PtTeS$_{4}$ [P-1]; rVV10; unit cell volume: 134.4 Å³; number of formula units Z: 1
CdMnSe$_{2}$ [Pna2$_{1}$]; r²SCAN+rVV10; conventional cell volume: 422.9 Å³; number of formula units Z: 4
Ta4NbRu3 [P4/mmm]; r²SCAN; cell volume: 129.0 Å³; number of formula units Z: 1; volume per atom: 16.13 Å³
ZrPt5Ag2 [I4/mmm]; GGA-PBEsol; cell volume V: 254.1 Å³; number of atoms in the cell: 16; volume per atom: 15.88 Å³
Rh5Pt2 [I4/mmm]; r²SCAN; cell volume: 198.4 Å³; number of formula units Z: 2; volume per atom: 14.17 Å³
Hf$_{3}$Mn$_{2}$In [Cmmm]; r²SCAN (remark: doubtful: a missing or small moment may come from starting with too little spin, or none); volume of the unit cell (Z = 2): 210.7 Å³
SrMg2Cu2 [Fmmm]; PET-OMat-S (machine-learned potential); volume of the unit cell: 446.1 Å³; number of formula units Z: 4; volume per atom: 22.31 Å³
IrCo [C2/m]; MACE-MPA-0 (machine-learned potential); unit cell volume: 102.3 Å³; number of formula units Z: 4; volume per atom: 12.79 Å³
La$_{2}$FePtSi$_{4}$ [Amm2]; r²SCAN; unit cell volume: 305.3 Å³; number of formula units Z: 2; volume per atom: 19.08 Å³
InAlSb$_{2}$ [P3m1]; MACE-MPA-0 (machine-learned potential); unit cell volume: 131.9 Å³; number of formula units Z: 1
FeBr$_{2}$Cl [Imm2]; r²SCAN+U+rVV10; volume of the unit cell (8 atoms): 216.2 Å³
Hf$_{2}$MoPt [Fm-3m]; SCAN; unit cell volume: 278.5 Å³; number of formula units Z: 4; volume per atom: 17.40 Å³